First-principles data

| Compound | Space group | Method | Result |
|---|---|---|---|
| CuAuLa$_2$ | No. 225 | BEEF-vdW | unit cell volume (16 atoms) 425.5 Å³ |
| α-NiS | P63/mmc | vdW-DF3-opt2 | conventional cell volume 52.64 Å³; number of atoms in the cell 4; volume per atom 13.16 Å³ |